DFT results

* LaCoIrO6 (P312): r²SCAN+U and HSE06 optical dielectric constant 6.37, vibrational part of the static dielectric constant 13.3, real part of the refractive index 2.52, birefringence magnitude 0.370, reflectivity below the band gap 0.187, optical polarizability 17.6 Å³ per formula unit